As2O3 (P21) was studied in r²SCAN+rVV10, where its valence-band density-of-states effective mass equals 1.6 m₀, its effective density of states for holes at T = 300 K equals 5.3e+19 per cm³ and its energy offset between the first and second valence bands equals 0.22 eV.